Calculated properties

1. La2Mg3Zn3Ge3 in P-62m, No. 189: r2SCAN real permittivity ε′ at 633 nm 17, imaginary part of the dielectric function at 633 nm 34
2. Mg4GaAl in Amm2: r2SCAN real permittivity ε′ at 633 nm -37, imaginary part of the dielectric function at 633 nm 23
3. TaVSi in P4/nmm, No. 129: r2SCAN real permittivity ε′ at 633 nm 5.9, imaginary part of the dielectric function at 633 nm 25
4. Sc2TiInC in P4/mmm: r2SCAN real permittivity ε′ at 633 nm 14, imaginary part of the dielectric function at 633 nm 20
5. Th3AgC in Cmcm, No. 63: r2SCAN real permittivity ε′ at 633 nm -10, imaginary part of the dielectric function at 633 nm 21
6. Ti4AuC2Sb in P-6m2, No. 187: r2SCAN real permittivity ε′ at 633 nm -6.9, imaginary part of the dielectric function at 633 nm 19
7. Rh3Ga2Al in P4/mmm, No. 123: r2SCAN real permittivity ε′ at 633 nm 3.2, imaginary part of the dielectric function at 633 nm 13
8. Ca6CuAg5 in Cmmm, No. 65: r2SCAN real permittivity ε′ at 633 nm -9.9, imaginary part of the dielectric function at 633 nm 9.1
9. WMo in Cm: r2SCAN real permittivity ε′ at 633 nm 3.8, imaginary part of the dielectric function at 633 nm 30
10. Mg6Rh5 in Immm, No. 71: r2SCAN real permittivity ε′ at 633 nm -7.1, imaginary part of the dielectric function at 633 nm 16
11. CeScSi in I4/mmm, No. 139: r2SCAN real permittivity ε′ at 633 nm 3.0, imaginary part of the dielectric function at 633 nm 18
12. YScGe2 in Pmc21, No. 26: r2SCAN real permittivity ε′ at 633 nm 8.7, imaginary part of the dielectric function at 633 nm 14
13. CaRhAlSi2 in I-4m2: r2SCAN real permittivity ε′ at 633 nm 8.1, imaginary part of the dielectric function at 633 nm 21
14. LuTl3 in Pm-3m, No. 221: r2SCAN real permittivity ε′ at 633 nm -22, imaginary part of the dielectric function at 633 nm 15
15. TiVWMo3 in P21/m, No. 11: r2SCAN real permittivity ε′ at 633 nm -2.1, imaginary part of the dielectric function at 633 nm 28
16. Sc5Zn2Bi in I4/mcm: r2SCAN real permittivity ε′ at 633 nm -2.2, imaginary part of the dielectric function at 633 nm 11
17. Sr2CuRuO6 in I4/m, No. 87: r²SCAN+U real permittivity ε′ at 633 nm 6.3, imaginary part of the dielectric function at 633 nm 5.9
18. SrZnGa3 in I-4m2, No. 119: r2SCAN real permittivity ε′ at 633 nm 10, imaginary part of the dielectric function at 633 nm 28
19. ZrTiGe2Sb2 in P4mm: r2SCAN real permittivity ε′ at 633 nm 19, imaginary part of the dielectric function at 633 nm 22
20. SrCoGa4 in Pmma, No. 51: r2SCAN real permittivity ε′ at 633 nm 4.2, imaginary part of the dielectric function at 633 nm 26
21. Zr3TiRu4 in Pmmm, No. 47: r2SCAN real permittivity ε′ at 633 nm 8.9, imaginary part of the dielectric function at 633 nm 26
22. CaPdGa6 in P4/mmm, No. 123: r2SCAN real permittivity ε′ at 633 nm -3.6, imaginary part of the dielectric function at 633 nm 25
23. Pd6Ag5Sn in P2/m, No. 10: r2SCAN real permittivity ε′ at 633 nm -8.4, imaginary part of the dielectric function at 633 nm 16
24. Y6SbAs2S3 in C2/m, No. 12: r2SCAN real permittivity ε′ at 633 nm 3.4, imaginary part of the dielectric function at 633 nm 3.2
25. TlAg3MnSe4 in P-43m: r²SCAN+rVV10 real permittivity ε′ at 633 nm 2.6, imaginary part of the dielectric function at 633 nm 4.5
26. Zr3Cu4Zn2 in P-3m1, No. 164: r2SCAN real permittivity ε′ at 633 nm -1.3, imaginary part of the dielectric function at 633 nm 16
27. CuTeSe4 in P2/c: r²SCAN+rVV10 real permittivity ε′ at 633 nm 3.1, imaginary part of the dielectric function at 633 nm 19
28. Ca2SnBi in P4/mmm: r²SCAN+rVV10 real permittivity ε′ at 633 nm -2.5, imaginary part of the dielectric function at 633 nm 5.5
29. PdGe2 in Fm-3m: r2SCAN real permittivity ε′ at 633 nm -2.4, imaginary part of the dielectric function at 633 nm 22
30. TiPdSi in P21/m: r2SCAN real permittivity ε′ at 633 nm 1.6, imaginary part of the dielectric function at 633 nm 27
31. ScMgAg in P-62m, No. 189: r2SCAN real permittivity ε′ at 633 nm -9.3, imaginary part of the dielectric function at 633 nm 13
32. Ca3Au2Bi2 in Cmmm, No. 65: r²SCAN+rVV10 real permittivity ε′ at 633 nm 3.5, imaginary part of the dielectric function at 633 nm 12